BaAgSnTe3 (P21/m) | r2SCAN+rVV10 | Sn-site Vzz -6.17 ×10²¹ V/m² | EFG asymmetry parameter η at the Sn site 0.16
rhombohedral La3Y3ScSe8 (lanthanum yttrium scandium selenide) (R-3m) | r2SCAN+rVV10 | Sc-site Vzz 0.07 ×10²¹ V/m² | EFG asymmetry parameter η at the Sc site 0.00 | Sc quadrupolar coupling magnitude 0.364 MHz | highest nuclear quadrupole resonance frequency of scandium 0.078 MHz
CaZnCoF6 (P-31c) | r2SCAN+U | Ca-site Vzz -0.41 ×10²¹ V/m² | EFG asymmetry parameter η at the Ca site 0.00 | Ca quadrupolar coupling magnitude 0.406 MHz | highest nuclear quadrupole resonance frequency of calcium 0.087 MHz | Zn-site Vzz 1.34 ×10²¹ V/m² | EFG asymmetry parameter η at the Zn site 0.00
monoclinic CoZnSb6 (cobalt zinc antimonide) (C2/m) | r2SCAN+rVV10 | Co-site Vzz 1.95 ×10²¹ V/m² | EFG asymmetry parameter η at the Co site 0.70 | Co quadrupolar coupling magnitude 19.9 MHz | highest nuclear quadrupole resonance frequency of cobalt 4.03 MHz | Zn-site Vzz 1.27 ×10²¹ V/m² | EFG asymmetry parameter η at the Zn site 0.84
cubic YPd4Au3O12 (yttrium palladium gold oxide) (Im-3) | r²SCAN | Y-site Vzz 0.00 ×10²¹ V/m² | O-site Vzz -14.9 ×10²¹ V/m² | EFG asymmetry parameter η at the O site 0.11 | O quadrupolar coupling magnitude 9.20 MHz | highest nuclear quadrupole resonance frequency of oxygen 2.75 MHz
tetragonal K3NiF6 (potassium nickel fluoride) (I4/m) | r2SCAN+U | Ni-site Vzz -13.5 ×10²¹ V/m² | EFG asymmetry parameter η at the Ni site 0.01 | Ni quadrupolar coupling magnitude 52.7 MHz | highest nuclear quadrupole resonance frequency of nickel 26.4 MHz
orthorhombic Ca3Pd2Al3 intermetallic (Pnma) | r²SCAN | Pd-site Vzz -4.77 ×10²¹ V/m² | EFG asymmetry parameter η at the Pd site 0.30 | Pd quadrupolar coupling magnitude 76.1 MHz | highest nuclear quadrupole resonance frequency of palladium 22.4 MHz
monoclinic TlPu2F8 (thallium plutonium fluoride) (C2/m) | r2SCAN+U | Tl-site Vzz 1.66 ×10²¹ V/m² | EFG asymmetry parameter η at the Tl site 0.63
trigonal Rb2Tl4O7 (rubidium thallium oxide) (P-31m) | r²SCAN | Rb-site Vzz -6.73 ×10²¹ V/m² | EFG asymmetry parameter η at the Rb site 0.00 | Rb quadrupolar coupling magnitude 21.7 MHz | highest nuclear quadrupole resonance frequency of rubidium 10.9 MHz
orthorhombic Ti2Ni3Al intermetallic (Cmmm) | r²SCAN | Ti-site Vzz 0.91 ×10²¹ V/m² | EFG asymmetry parameter η at the Ti site 0.35 | Ti quadrupolar coupling magnitude 5.43 MHz | highest nuclear quadrupole resonance frequency of titanium 1.15 MHz | Al-site Vzz 2.03 ×10²¹ V/m² | EFG asymmetry parameter η at the Al site 0.58
CuAuAl2 (Pmm2) | r²SCAN | Cu-site Vzz -1.38 ×10²¹ V/m² | EFG asymmetry parameter η at the Cu site 0.29 | Cu quadrupolar coupling magnitude 7.37 MHz | highest nuclear quadrupole resonance frequency of copper 3.73 MHz
orthorhombic Yb4Cu2Sn5 intermetallic (Pmmn) | r²SCAN | Cu-site Vzz 1.69 ×10²¹ V/m² | EFG asymmetry parameter η at the Cu site 0.68 | Cu quadrupolar coupling magnitude 8.98 MHz | highest nuclear quadrupole resonance frequency of copper 4.82 MHz
triclinic CoMgP2O7 (P-1) | r2SCAN+U | Mg-site Vzz -1.07 ×10²¹ V/m² | EFG asymmetry parameter η at the Mg site 0.60 | Mg quadrupolar coupling magnitude 5.13 MHz | highest nuclear quadrupole resonance frequency of magnesium 1.45 MHz | Co-site Vzz -8.00 ×10²¹ V/m² | EFG asymmetry parameter η at the Co site 0.90
cubic MgCd3O4 (magnesium cadmium oxide) (P-43m) | r²SCAN | Mg-site Vzz 0.00 ×10²¹ V/m² | Cd-site Vzz 5.59 ×10²¹ V/m² | EFG asymmetry parameter η at the Cd site 0.00 | O-site Vzz -1.83 ×10²¹ V/m² | EFG asymmetry parameter η at the O site 0.00 | O quadrupolar coupling magnitude 1.13 MHz
triclinic LiGaMo2O8 (lithium gallium molybdenum oxide) (P-1) | r²SCAN | Li-site Vzz -0.074 ×10²¹ V/m² | EFG asymmetry parameter η at the Li site 0.84 | Li quadrupolar coupling magnitude 0.072 MHz | highest nuclear quadrupole resonance frequency of lithium 0.040 MHz | Ga-site Vzz -2.44 ×10²¹ V/m² | EFG asymmetry parameter η at the Ga site 0.72
tetragonal Li4CoH6 (lithium cobalt hydride) (P4/mnc) | r²SCAN | Li-site Vzz -0.27 ×10²¹ V/m² | EFG asymmetry parameter η at the Li site 0.03 | Li quadrupolar coupling magnitude 0.257 MHz | highest nuclear quadrupole resonance frequency of lithium 0.129 MHz | Co-site Vzz -0.48 ×10²¹ V/m² | EFG asymmetry parameter η at the Co site 0.00
orthorhombic BaPdIn3 intermetallic (Cmcm) | r²SCAN | Ba-site Vzz 3.19 ×10²¹ V/m² | EFG asymmetry parameter η at the Ba site 0.41 | Ba quadrupolar coupling magnitude 18.2 MHz | highest nuclear quadrupole resonance frequency of barium 9.36 MHz | Pd-site Vzz 3.37 ×10²¹ V/m² | EFG asymmetry parameter η at the Pd site 0.49
orthorhombic Ca3Zn intermetallic (Pnma) | r²SCAN | Zn-site Vzz -2.65 ×10²¹ V/m² | EFG asymmetry parameter η at the Zn site 0.55 | Zn quadrupolar coupling magnitude 7.80 MHz | highest nuclear quadrupole resonance frequency of zinc 2.22 MHz
orthorhombic Rb2SrBr4 (rubidium strontium bromide) (Pbam) | r2SCAN+rVV10 | Rb-site Vzz -2.27 ×10²¹ V/m² | EFG asymmetry parameter η at the Rb site 0.99 | Rb quadrupolar coupling magnitude 7.34 MHz | highest nuclear quadrupole resonance frequency of rubidium 4.23 MHz | Sr-site Vzz 3.67 ×10²¹ V/m² | EFG asymmetry parameter η at the Sr site 0.87
trigonal Hg3SiO2F6 (P-3m1) | r2SCAN+rVV10 | Si-site Vzz 0.23 ×10²¹ V/m² | EFG asymmetry parameter η at the Si site 0.00 | O-site Vzz -10.0 ×10²¹ V/m² | EFG asymmetry parameter η at the O site 0.00 | O quadrupolar coupling magnitude 6.20 MHz | highest nuclear quadrupole resonance frequency of oxygen 1.86 MHz
rhombohedral Ir3In2S2 (iridium indium sulfide) (R-3m) | r²SCAN | S-site Vzz -2.93 ×10²¹ V/m² | EFG asymmetry parameter η at the S site 0.00 | S quadrupolar coupling magnitude 4.92 MHz | highest nuclear quadrupole resonance frequency of sulfur 2.46 MHz
C12H20MnN6O8S2 (C2/m) | r2SCAN+rVV10 | Mn-site Vzz -2.95 ×10²¹ V/m² | EFG asymmetry parameter η at the Mn site 0.04 | Mn quadrupolar coupling magnitude 23.5 MHz | highest nuclear quadrupole resonance frequency of manganese 7.05 MHz | S-site Vzz 20.9 ×10²¹ V/m² | EFG asymmetry parameter η at the S site 0.07
tetragonal Hf2Nb2Pd intermetallic (I4/mmm) | r²SCAN | Hf-site Vzz 4.78 ×10²¹ V/m² | EFG asymmetry parameter η at the Hf site 0.00 | Hf quadrupolar coupling magnitude 389 MHz | highest nuclear quadrupole resonance frequency of hafnium 83.4 MHz | Nb-site Vzz 6.35 ×10²¹ V/m² | EFG asymmetry parameter η at the Nb site 0.00
cubic MnTeSe (F-43m) | r²SCAN | Se-site Vzz -4.19 ×10²¹ V/m² | EFG asymmetry parameter η at the Se site 0.11